DFT results

Calculations on cubic Be1 Hg3 S4 (space group P$\bar{4}$3m, no. 215) (+2.4% equibiaxial strain in (001), other strain components zero) with M06-SX yield a calculated E$_{gap}$ of 1.4 eV.
Calculations on cubic Fe3 Sn1 (space group Pm$\bar{3}$m, no. 221) with OFR2 yield a calculated E$_{gap}$ of 0.0 eV.